Computed values

[DFT (r2SCAN)] Co₂GaSc₂ (Immm): Sc 3d projected DOS at the Fermi level (states/eV per Sc atom) = 0.51, Co 3d projected DOS at the Fermi level (states/eV per Co atom) = 0.48, Ga 4s projected DOS at the Fermi level (states/eV per Ga atom) = 0.023, Ga 4p projected DOS at the Fermi level (states/eV per Ga atom) = 0.49
[DFT (r2SCAN)] monoclinic HfO₂, complex of a S atom occupying an O lattice site and an interstitial F atom (remark: S_O–F_i can rearrange into a lower defect): metastable donor level (0/+1) above Ev = 2.36 eV, metastable acceptor ionization energy (-1/0) = 1.53 eV
[r²SCAN+rVV10] Rb₂Se₄Te (C2/m): effective electron mass at 19° to the [101] direction = 0.20 m0, effective electron mass at 21° to the c direction = 2.1 m0, effective electron mass in the b direction = 4.6 m0
[r²SCAN, with independent particles] Si₃Sr₂Zn₅ (P4mm): Im(ñ) of the film at 365 nm = 3.23, film refractive index at 365 nm = 2.74
[DFT (r2SCAN)] Ba₂FeO₅ (I4mm), magnetic ordering: UUD (remark: doubtful: the cells may be in different spin or electronic states, so their differences needn't come from the stated change): magnetization M = 0.08 μB/atom
[DFT (r2SCAN)] Cu₃Ga₄RhSr₂ (P-4m2): shear modulus G = 29.4 GPa, elastic modulus = 77.9 GPa, Poisson's ratio = 0.33, crystal density = 6.62 g/cm3, bulk modulus B = 74.1 GPa, elastic anisotropy index Aᵁ = 0.92
[r²SCAN+U+rVV10] VCl2·2H2O (C2/m): me* = 2.00 m0
[r²SCAN+rVV10] Cd₃S₂Se (Fdd2): average Bader volume of Cd = 21.0 Å³, average Bader volume of Se = 33.9 Å³, average Bader volume of S = 29.7 Å³
[DFT (r2SCAN)] MnPdS₄ (Imma): elastic stiffness C44 = 34.3 GPa, elastic stiffness C55 = 33.5 GPa, elastic stiffness C66 = 20.4 GPa
[DFT (r2SCAN)] Cu₂TaZn₃ (P4/mmm): theoretical Eg = 0.00 eV
[r²SCAN+U] MnO₄Ti (P2₁/c): magnetization M = 0.00 μB/atom
[r²SCAN+rVV10] Tl (0001)/YSi (010) (CrB structure): W_sep = 1.30 J m-2, interfacial work of adhesion (bounded above by 2γ of the metal) = 0.94 J m-2, Young contact angle θY = 0 deg, interface spacing = 2.62 Å
[hybrid DFT (HSE06)] Br₆CsLiZr (P-31c): theoretical Eg = 4.10 eV
[DFT (r2SCAN)] Sr3Ga2GeSi (Imm2): plasma energy ħω_p = 2.46 eV, root-mean-square Fermi velocity = 4.81 ×10⁵ m/s, resistivity–mean free path product (ρλ) = 41.2 ×10⁻¹⁶ Ω m², min. plasma freq. = 0.99 eV, Drude plasma energy (maximum over directions) = 3.14 eV, ρλ product along the best axis = 24.3 ×10⁻¹⁶ Ω m²
[DFT-PBEsol] CsKS₂ (Imm2): Debye temperature from elastic constants = 129.4 K
[DFT (r2SCAN)] In2AlN3 (Cmc21), (310) surface: surface formation energy = 1.72 J m-2